Computed values

Sn$_{2}$Co$_{2}$La [C2/m] by r²SCAN -> d$_{NN}$(Co–Sn) 2.58 Å, d$_{NN}$(La–Co) 3.30 Å
Al$_{3}$Co$_{4}$Mn [Pmmm] by r²SCAN -> d$_{NN}$(Co–Al) 2.44 Å, d$_{NN}$(Mn–Co) 2.46 Å
SnSb$_{4}$O$_{12}$ [I4/mmm] by r²SCAN -> d$_{NN}$(Sb–O) 1.93 Å, d$_{NN}$(Sn–O) 2.23 Å
MoWSe$_{2}$S$_{2}$ [P-3m1] by r2SCAN+rVV10 -> d$_{NN}$(W–S) 2.42 Å, d$_{NN}$(Mo–Se) 2.51 Å